DFT results

SrSb2Sc2O7 (R32)
functional: r2SCAN
cell volume V (hexagonal axes): 664.4 Å³
number of atoms in the cell: 36